Calculations on Ga3AlN3As (R3m) with PBEsol yield a conventional cell volume (hexagonal axes) of 322.2 Å³, a number of atoms in the cell of 24 and a volume per atom of 13.43 Å³.

With r2SCAN, we obtain for In2Se (Fmm2, orthorhombic) a conventional cell volume (Z = 4) of 337.7 Å³.

With r2SCAN+rVV10, we obtain for Y3RhNi (P21/m) a conventional cell volume of 227.0 Å³ and a number of formula units Z of 2.

Calculations on Zr4S2Se5Te (P3m1, trigonal) with rev-vdW-DF2 yield a conventional cell volume of 299.9 Å³, a number of formula units Z of 1 and a volume per atom of 24.99 Å³.

Calculations on TiPdPtAu (I-4m2, tetragonal) with EAM (force field) yield a conventional cell volume (8 atoms) of 129.1 Å³ and a volume per atom of 16.14 Å³.

Calculations on Al2Se (P-3m1, trigonal) with r2SCAN+rVV10 yield a conventional cell volume (3 atoms) of 57.78 Å³.

With MACE-MPA-0 (machine-learned potential), we obtain for Co2Ag3Ru3 (Amm2, orthorhombic) (remark: doubtful: it relaxed to a cell whose proportions differ from the given one's by over 8%) a conventional cell volume (Z = 2) of 232.3 Å³.

Calculations on Ge3C (P3m1, trigonal) with PBE yield a conventional cell volume of 71.00 Å³ and a number of atoms in the cell of 4.

Calculations on CdSe (P63/mmc, hexagonal) with SevenNet-l3i5 (machine-learned potential) yield a conventional cell volume (Z = 2) of 96.03 Å³.

Calculations on LiMgHgBi (F-43m, cubic) with LDA yield a conventional cell volume (Z = 4) of 342.1 Å³.

Calculations on GaAl3P3As (Pm) with CHGNet 0.3.0 (machine-learned potential) yield a conventional cell volume of 171.6 Å³ and a number of formula units Z of 1.

With PBEsol, we obtain for TaSiC2 (P3m1, trigonal) a conventional cell volume (4 atoms) of 48.77 Å³.

Calculations on Rb2LiScF6 (Fm-3m) with r2SCAN yield a conventional cell volume of 573.6 Å³ and a number of atoms in the cell of 40.

With rVV10, we obtain for TiVSeTe3 (P3m1) a conventional cell volume (6 atoms) of 157.2 Å³ and a volume per atom of 26.19 Å³.

With MACE-MPA-0 (machine-learned potential), we obtain for NiCo6In (P4/mmm, tetragonal) a conventional cell volume of 96.76 Å³ and a number of atoms in the cell of 8.

With r2SCAN, we obtain for Pd2Co3In3 (P-62m) a conventional cell volume of 133.9 Å³ and a number of formula units Z of 1.